Computed values

## Ba3NiSb2O9 (P63mc)
revPBE results
unit-cell volume: 442.8 Å³
number of atoms in the cell: 30

## C7H10N6O8 (C2/c)
r2SCAN+rVV10 results
volume of the unit cell (124 atoms): 1081 Å³
volume per atom: 8.720 Å³

## Co4H (P-3m1)
DFT (r2SCAN) results
volume of the conventional unit cell: 44.45 Å³
number of atoms in the cell: 5

## rock-salt lithium chloride (Fm-3m)
DFT (PBEsol) results
cell volume (Z = 4): 130.4 Å³

## ZnInAl3As4Se (R3m)
hybrid DFT (HSE06) results
volume of the unit cell (hexagonal axes): 723.9 Å³
number of formula units Z: 3

## scandium monoselenide (ScSe) (P6_3mc)
vdW-DF-cx results
volume of the unit cell: 104.9 Å³
number of atoms in the cell: 4
volume per atom: 26.23 Å³

## K2PtSe2 (Immm)
r2SCAN+SOC results
cell volume: 270.8 Å³
number of formula units Z: 2
volume per atom: 27.08 Å³

## cubic perovskite thallium manganese chloride (Pm-3m)
DFT (r2SCAN) results
unit cell volume (Z = 1): 125.2 Å³

## ordered PbHf0.5Ti0.5O3 (P4mm)
DFT (PBE) results
unit-cell volume: 138.2 Å³
number of atoms in the cell: 10
volume per atom: 13.82 Å³

## Ga8P4As3Sb (P3m1)
AM05 results
volume of the unit cell: 353.9 Å³
number of formula units Z: 1

## GdScO3 (Pnma)
vdW-DF-cx results
volume of the conventional unit cell: 247.6 Å³
number of atoms in the cell: 20

## La2Cu2Se5 (P4_2/m)
BEEF-vdW results
cell volume V: 470.5 Å³
number of atoms in the cell: 18

## CdSb2 (P-3m1)
hybrid DFT (HSE06) results
unit-cell volume: 84.48 Å³
number of formula units Z: 1

## In3Ta2O6 (C2/m)
r2SCAN+rVV10 results
volume of the conventional unit cell (Z = 2): 352.0 Å³

## HfTi3Si3Ge (Pm)
DFT (PBE) results
unit cell volume: 126.7 Å³
number of formula units Z: 1
volume per atom: 15.84 Å³

## Hf3Mn3Ru4Ir2 (P4/mmm)
HSEsol results
conventional cell volume: 181.7 Å³
number of atoms in the cell: 12
volume per atom: 15.14 Å³

## Zr6WPd (I4/mmm)
AM05 results
conventional cell volume: 321.8 Å³
number of atoms in the cell: 16

## HfAg (P4/nmm)
DFT-LDA results
conventional cell volume: 72.15 Å³
number of atoms in the cell: 4

## GePb3 (P-4m2)
DFT (PBE) results
volume of the conventional unit cell: 154.2 Å³
number of atoms in the cell: 4

## Li7MgMn6Se7Br7 (P3)
r2SCAN+U+rVV10 results
volume of the conventional unit cell: 711.2 Å³
number of formula units Z: 1

## ScWAs3 (Cm)
r2SCAN+rVV10 results
conventional cell volume: 2739 Å³
number of atoms in the cell: 150

## GdFe3(BO3)4 (R32)
r2SCAN+rVV10 results
cell volume (hexagonal axes, 60 atoms): 596.4 Å³

## K2TiBr4I2 (C2/m)
hybrid DFT (HSE06) results
cell volume V: 653.4 Å³
number of atoms in the cell: 18

## CsTaN2 (I-42d)
DFT (r2SCAN) results
unit cell volume (16 atoms): 341.0 Å³

## Zr2Au4Mg3 (P-3m1)
DFT (PBEsol) results
unit cell volume (9 atoms): 168.6 Å³

## Nb3Mo3PbSi (R3)
HSE12 results
conventional cell volume (hexagonal axes, Z = 3): 396.0 Å³

## germanium telluride (GeTe) (P6_3/mmc)
DFT (r2SCAN) results
unit cell volume: 133.7 Å³
number of atoms in the cell: 4
volume per atom: 33.43 Å³

## FePd3Pt (Cm)
DFT (r2SCAN) results
conventional cell volume: 146.0 Å³
number of atoms in the cell: 10
volume per atom: 14.60 Å³

## Zr6ReBi2 (P-62m)
DFT (PBEsol) results
unit cell volume (Z = 1): 198.7 Å³
volume per atom: 22.08 Å³

## La3AgSnS7 (P6_3)
hybrid DFT (HSE06) results
unit cell volume (Z = 2): 571.4 Å³
volume per atom: 23.81 Å³

## BaCuAlSi2 (I-4m2)
PET-MAD-S 1.6 (machine-learned potential) results
cell volume V: 198.1 Å³
number of formula units Z: 2

## TiVO3 (R3c)
DFT (r2SCAN) results
remark: not the ground state
unit cell volume (hexagonal axes): 311.7 Å³
number of formula units Z: 6